DFT results

La3Ag2In in P4/mmm, #123; r2SCAN; convex hull distance ΔE_hull: 17 meV atom⁻¹; atomization energy per atom: 3.71 eV/atom; DOS(E_F): 0.90 per eV per atom; bare electronic specific heat coefficient γ: 12.72 mJ/(mol K²); density ρ: 7.17 g/cc
Mg6Ni in P-1, #2; r2SCAN; convex hull distance ΔE_hull: 31 meV atom⁻¹; atomization energy per atom: 2.15 eV/atom; DOS(E_F): 0.31 per eV per atom; bare electronic specific heat coefficient γ: 5.04 mJ/(mol K²); density ρ: 2.47 g/cc
Sr2Au3InGe4 in P-4m2, #115; r2SCAN; convex hull distance ΔE_hull: 29 meV atom⁻¹; atomization energy per atom: 3.67 eV/atom; DOS(E_F): 0.26 per eV per atom; bare electronic specific heat coefficient γ: 6.1 mJ/(mol K²); density ρ: 8.79 g/cc; formation enthalpy with spin-orbit coupling: -0.509 eV/atom
ScRhGe in Ima2; r2SCAN; convex hull distance ΔE_hull: 0.0 meV atom⁻¹; atomization energy per atom: 5.51 eV/atom; DOS(E_F): 0.44 per eV per atom; bare electronic specific heat coefficient γ: 3.15 mJ/(mol K²); density ρ: 7.47 g/cc
YZnSn2 in P4/mmm, #123; r2SCAN; convex hull distance ΔE_hull: 106 meV atom⁻¹; atomization energy per atom: 3.44 eV/atom; DOS(E_F): 0.47 per eV per atom; bare electronic specific heat coefficient γ: 4.44 mJ/(mol K²); density ρ: 7.03 g/cc; formation enthalpy with spin-orbit coupling: -0.409 eV/atom
V2Ni3Ge in P63/mmc, #194; r2SCAN; convex hull distance ΔE_hull: 34 meV atom⁻¹; atomization energy per atom: 4.81 eV/atom; DOS(E_F): 0.48 per eV per atom; bare electronic specific heat coefficient γ: 6.78 mJ/(mol K²); density ρ: 8.01 g/cc
CaAgO2 in Cmme, #67; r2SCAN; convex hull distance ΔE_hull: 6 meV atom⁻¹; atomization energy per atom: 4.39 eV/atom; DOS(E_F): 0.18 per eV per atom; bare electronic specific heat coefficient γ: 1.72 mJ/(mol K²); density ρ: 5.63 g/cc
HfTaCN in R3m, #160; r2SCAN; convex hull distance ΔE_hull: 65 meV atom⁻¹; atomization energy per atom: 7.92 eV/atom; DOS(E_F): 0.29 per eV per atom; bare electronic specific heat coefficient γ: 2.68 mJ/(mol K²); density ρ: 14 g/cc; formation enthalpy with spin-orbit coupling: -1.232 eV/atom
Zr4SnGe in P4/mcc, #124; r2SCAN; convex hull distance ΔE_hull: 56 meV atom⁻¹; atomization energy per atom: 5.63 eV/atom; DOS(E_F): 0.48 per eV per atom; bare electronic specific heat coefficient γ: 6.72 mJ/(mol K²); density ρ: 7.17 g/cc; formation enthalpy with spin-orbit coupling: -0.646 eV/atom
Mg5NiAg6 in Immm; r2SCAN; convex hull distance ΔE_hull: 70 meV atom⁻¹; atomization energy per atom: 2.65 eV/atom; DOS(E_F): 0.39 per eV per atom; bare electronic specific heat coefficient γ: 11.0 mJ/(mol K²); density ρ: 6.67 g/cc
Sc6PdAl3 in P21/m; r2SCAN; convex hull distance ΔE_hull: 56 meV atom⁻¹; atomization energy per atom: 4.36 eV/atom; DOS(E_F): 0.84 per eV per atom; bare electronic specific heat coefficient γ: 19.7 mJ/(mol K²); density ρ: 3.77 g/cc
CrAu8Ga2 in C2/m, #12; r2SCAN; convex hull distance ΔE_hull: 48 meV atom⁻¹; atomization energy per atom: 3.40 eV/atom; DOS(E_F): 0.28 per eV per atom; bare electronic specific heat coefficient γ: 7.4 mJ/(mol K²); density ρ: 15.37 g/cc; formation enthalpy with spin-orbit coupling: -0.080 eV/atom
Ta4Nb4Mo3 in C2/m, #12; r2SCAN; convex hull distance ΔE_hull: 52 meV atom⁻¹; atomization energy per atom: 6.83 eV/atom; DOS(E_F): 0.99 per eV per atom; bare electronic specific heat coefficient γ: 25.6 mJ/(mol K²); density ρ: 12.09 g/cc; formation enthalpy with spin-orbit coupling: -0.068 eV/atom
Sr2CoPtO6 in P-1, #2; r2SCAN+U; convex hull distance ΔE_hull: 28 meV atom⁻¹; DOS(E_F): 0.42 per eV per atom; bare electronic specific heat coefficient γ: 10.0 mJ/(mol K²); density ρ: 7.19 g/cc; formation enthalpy with spin-orbit coupling: -1.869 eV/atom
Hf2IrAl3 in P63/mmc, #194; r2SCAN; convex hull distance ΔE_hull: 0.0 meV atom⁻¹; atomization energy per atom: 5.89 eV/atom; DOS(E_F): 0.54 per eV per atom; bare electronic specific heat coefficient γ: 7.68 mJ/(mol K²); density ρ: 10.5 g/cc; formation enthalpy with spin-orbit coupling: -0.793 eV/atom
YbCo4P12 in Im-3; r2SCAN; convex hull distance ΔE_hull: 69 meV atom⁻¹; atomization energy per atom: 4.18 eV/atom; DOS(E_F): 0.47 per eV per atom; bare electronic specific heat coefficient γ: 19.0 mJ/(mol K²); density ρ: 5.55 g/cc; formation enthalpy with spin-orbit coupling: -0.553 eV/atom
CeUSbN2 in I4mm, #107; r2SCAN; convex hull distance ΔE_hull: 0.0 meV atom⁻¹; atomization energy per atom: 5.86 eV/atom; DOS(E_F): 0.06 per eV per atom; bare electronic specific heat coefficient γ: 0.65 mJ/(mol K²); density ρ: 9.04 g/cc; formation enthalpy with spin-orbit coupling: -1.588 eV/atom
Mg2Co2Ge in P4/mbm, #127; r2SCAN; convex hull distance ΔE_hull: 168 meV atom⁻¹; atomization energy per atom: 3.39 eV/atom; DOS(E_F): 0.80 per eV per atom; bare electronic specific heat coefficient γ: 9.40 mJ/(mol K²); density ρ: 5.27 g/cc
PdZnAl in I4mm; r2SCAN; convex hull distance ΔE_hull: 68 meV atom⁻¹; atomization energy per atom: 3.61 eV/atom; DOS(E_F): 0.27 per eV per atom; bare electronic specific heat coefficient γ: 1.92 mJ/(mol K²); density ρ: 7.75 g/cc
CaZn in Pnma, #62; r2SCAN; convex hull distance ΔE_hull: 0.0 meV atom⁻¹; atomization energy per atom: 2.03 eV/atom; DOS(E_F): 0.67 per eV per atom; bare electronic specific heat coefficient γ: 3.16 mJ/(mol K²); density ρ: 3.33 g/cc; vs experimental value: CaZn (CrB type, Cmcm): density = 3.23 g/cm³ (X-ray density, X-ray diffraction)
LaRhIrAl5 in Imm2, #44; r2SCAN; convex hull distance ΔE_hull: 59 meV atom⁻¹; atomization energy per atom: 5.15 eV/atom; DOS(E_F): 0.42 per eV per atom; bare electronic specific heat coefficient γ: 7.92 mJ/(mol K²); density ρ: 6.42 g/cc; formation enthalpy with spin-orbit coupling: -0.844 eV/atom
MgPd5Pt2 in Pbam, #55; r2SCAN; convex hull distance ΔE_hull: 20 meV atom⁻¹; atomization energy per atom: 4.48 eV/atom; DOS(E_F): 1.21 per eV per atom; bare electronic specific heat coefficient γ: 22.72 mJ/(mol K²); density ρ: 13.04 g/cc; formation enthalpy with spin-orbit coupling: -0.283 eV/atom
NbAuAl in P63/mmc; r2SCAN; convex hull distance ΔE_hull: 80 meV atom⁻¹; atomization energy per atom: 4.81 eV/atom; DOS(E_F): 0.50 per eV per atom; bare electronic specific heat coefficient γ: 3.54 mJ/(mol K²); density ρ: 10.5 g/cc; formation enthalpy with spin-orbit coupling: -0.356 eV/atom
Nb2Cr4Si3C3 in C2/c, #15; r2SCAN; convex hull distance ΔE_hull: 82 meV atom⁻¹; atomization energy per atom: 5.59 eV/atom; DOS(E_F): 0.54 per eV per atom; bare electronic specific heat coefficient γ: 15.2 mJ/(mol K²); density ρ: 6.31 g/cc